Calculated properties

La2LuAlO6 in No. 148 by PBEsol -> bulk modulus 165 GPa
W2NiP3 in No. 12 by r2SCAN -> bulk modulus 216 GPa